Calculations on AgNpH2Cl8 (P-1, No. 2) with r2SCAN+rVV10 shifted to the HSE06 gap yield a long-wavelength index of refraction of 2.02, an electronic contribution to the dielectric constant of 4.09, an index of refraction at 589 nm of 1.82, an optical birefringence (λ → ∞) of 0.393, a refractive-index anisotropy at 589 nm of 0.503 and a direct absorption onset at α = 1 μm⁻¹ of 1.54 eV. Calculations on NbF5 (Pnma, No. 62) with r2SCAN+rVV10 shifted to the HSE06 gap yield a long-wavelength index of refraction of 1.55, an electronic contribution to the dielectric constant of 2.39, an index of refraction at 589 nm of 1.56, an optical birefringence (λ → ∞) of 0.067, a refractive-index anisotropy at 589 nm of 0.072 and an Abbe number of 52.